DFT results

N on Se's site in Y2TeSe2 (Immm) (in the growth that favours it most) was studied in r2SCAN+rVV10 with HSE06 band edges (remark: further charges may be stable), where its defect formation enthalpy with the Fermi energy at midgap equals 1.12 eV.